crystal	symmetry	system	functional	remark	result
Pm-3m KMgF3(100) on I4/mmm Ca4P2O(001)	-	-	r2SCAN+rVV10	-	work of separation 0.709 J/m²; shortest distance across 2.44 Å; interface dipole -0.573 eV
francium thorium fluoride (Fr2ThF6)	P-62m, #189	-	DFT-r2SCAN	-	energy of formation -3.8 eV per atom
K2CmF7	C2/c, #15	-	DFT-r2SCAN	-	energy of formation -3.0 eV per atom
Sr2La2Cr3MoO12	C2/m	-	r2SCAN+U shifted to the HSE06 gap	-	refractive index at 589 nm (along b) 2.43; refractive index at 589 nm (at 29° from a) 2.46; refractive index at 589 nm (at 10° from c) 2.61
KSr3Ir2Ta2O12	Pn-3	-	DFT-r2SCAN	-	bulk modulus 195 GPa
C4Se6	P21/c, #14	-	rVV10	-	mean distance from the Se site to its first shell of neighbours 1.897 Å
CaNpP2	R-3m	-	DFT-r2SCAN	-	wavelength (dip in reflectance) 580 nm; reflectance (dip in reflectance) 34 %
Mg30ZnMnO32	P4/mmm	-	r2SCAN+U	-	effective density of valence states at 300 K 1e+21 per cm³; distance to the next valence band of its spin 0.00 eV; distance to the valence top of the other spin 1.68 eV
NaBa2CeSe4	P2/m	-	r2SCAN+rVV10	-	net moment 0.1 μB per atom
Fe-Ag-Zn compound FeAgZn4	P4/mmm, #123	-	DFT-r2SCAN	-	resistivity times mean free path along worst axis 11.6 ×10⁻¹⁶ Ω m²; spin polarisation of current 57 %
calcium lead hydride (Ca3PbH2)	Cmcm, #63	-	r2SCAN+SOC	The undoped crystal's own electrons and holes change the coefficient by 10 μV/K or more up to 10¹⁸ per cm³ at 300 K, up to 10¹⁹ at 600 K and up to 10²⁰ at 900 K, and the second set's often at heavier doping and lower temperature too. Those values, of which some even have their sign reversed, hang on the gap, and on giving electrons and holes the same relaxation time. r2SCAN usually makes a gap too narrow. HSE06 gives these bands a gap of 0.26 eV	undoped Seebeck coefficient (300 K) -62 μV/K; undoped Seebeck coefficient (600 K) -77 μV/K; undoped Seebeck coefficient (900 K) -103 μV/K
barium scandium sulfide (BaSc2S4)	Pnma, #62	-	r2SCAN+SOC	-	undoped Seebeck coefficient (900 K) -306 μV/K
lead zinc copper oxide (Pb4ZnCuO6)	C2/m, #12	constrained to the Ba4ZnCuO6 lattice	DFT-r2SCAN	-	lowest optical phonon at the zone centre (negative if imaginary) -192.6 cm⁻¹
Ba-Cu-In-Ga compound Ba2CuIn4Ga3	P-4m2, #115	-	DFT-r2SCAN	-	resistivity times mean free path along worst axis 42.3 ×10⁻¹⁶ Ω m²
potassium cerium mercury sulfide (K2CeHgS4)	P2/m, #10	-	r2SCAN+rVV10	-	energy above hull 63 meV/atom; cohesive energy 3.79 eV/atom; density 4.39 g/cm³; formation energy with spin-orbit coupling -1.388 eV/atom
Cd2SiTe4	I-42m, #121	-	r2SCAN+rVV10	-	shear modulus 12 GPa; Young's modulus 32 GPa